Calculated properties

## CaEuAs₂ (space group No. 194)
r²SCAN results
magnetic moment: 0.00 μB/formula unit

## Cs₃In₄B₄N₄ (space group No. 187)
r²SCAN+rVV10 results
total magnetic moment per formula unit: 0.00 μB

## Ba3NiO4 (space group R-3c)
HSE06 results
total spin moment: 2.0 μB/formula unit

## CuAlO₂ (space group No. 119)
r²SCAN results
total magnetic moment: 0.00 μB per formula unit

## GdOs2B2 (space group Fddd)
PBE results
magnetic moment per formula unit: 6.95 μB

## BaNdGaO₄ (space group No. 19)
HSE06 results
remark: 4f moments left out
net moment per formula unit: 0.00 μB

## IrWO₆ (space group No. 148)
r²SCAN results
net magnetic moment: 0.00 μB/formula unit

## WCo (space group R-3m)
LDA results
magnetic moment per formula unit: 0.18 μB